formula  space group  case  theory  remark  result
Fe$_2$Rh$_4$SnPb  Cmmm, orthorhombic  -  hybrid DFT (HSE06)  -  cell volume per atom 15.2 A^3/atom
Rb4CeSc3Te8  R-3m  -  r2SCAN+rVV10  -  total magnetic moment per atom 0.06 μ_B/atom
InGe$_2$Te$_3$  Immm, orthorhombic  -  r2SCAN+rVV10  -  total magnetic moment per atom 0.00 μ_B/atom
Ca$_2$MnTiO$_6$  P2$_1$/c, monoclinic  -  r2SCAN+U shifted to the HSE06 gap  -  photon energy at which the direct absorption coefficient reaches 1 μm⁻¹ 3.23 eV; calculated absorption edge offset above E$_g$ 0.08 eV; photon energy at which the direct absorption coefficient reaches 10 μm⁻¹ 3.46 eV; α$_{dir}$(589 nm) 0.00 per μm; theoretical maximum power conversion efficiency of a 0.5 μm thick solar cell from direct absorption 2.6 %
BiInO$_4$  P2/c, monoclinic  carriers: electrons  hybrid DFT (HSE06)  -  minimum eigenvalue of the electron effective mass tensor at the HSE06 level 0.15 m_0; effective mass m* of electrons along the axis of largest mass from the HSE06 hybrid functional 0.19 m_0; assured m*$_{DOS}$,e (HSE06) 0.16 m_0; HSE06 Fermi surface complexity factor for electrons 1; assured Fermi surface complexity factor for electrons from HSE06 1; minimum direct CB1–CB2 splitting near the CBM (HSE06, up to 5 eV) 3.61 eV
CaMg$_8$Y$_3$  P3m1, trigonal  neutral Y vacancy (VY) (next to 12 Mg and 4 Y), 36-atom supercell, referenced to the pure elements  DFT (LDA)  doubtful: it includes the strain energy of another functional's geometry  formation energy E$_f$ 1.91 eV
CsK$_2$I$_3$  Immm, orthorhombic  -  r2SCAN+rVV10  -  hole effective mass along a 2.2 m_0; m$_h$* (∥ b) 2.8 m_0; hole mass parallel to the c-axis 3.0 m_0
arsenene on GaSe  -  -  HSE06 with r2SCAN's spin-orbit shift  -  calculated band gap E$_g$ of GaSe 2.98 eV; calculated band gap E$_g$ of arsenene 2.12 eV
MoP/SiGe(110)  -  -  r2SCAN with HSE06 band edges  this method failed its lab check  barrier height Φ$_{Bn}$ 0.43 eV; barrier height Φ$_{Bp}$ 0.60 eV
cubic TaRuSb(110)/rhombohedral Ba$_2$BiSbO$_6$(10-14) stack  -  -  r2SCAN+rVV10  -  ideal work of separation 2.30 J m-2; shortest interatomic distance across the interface 1.86 Å; interface dipole 0.58 eV
CsPuGeS$_3$  P2$_1$/m, monoclinic  -  r2SCAN+rVV10  -  Pu-site μ$_{spin}$ magnitude (incl. SOC) 4.51 μ_B; total m$_s$ (with SOC) 4.84 μB per formula unit
I-42d AgInSe2(110) on F-43m GaSb(110)  -  -  r2SCAN+rVV10  -  work of separation W$_{sep}$ 1.10 J m-2; shortest interatomic distance across the interface 2.45 Å; interface dipole 0.34 eV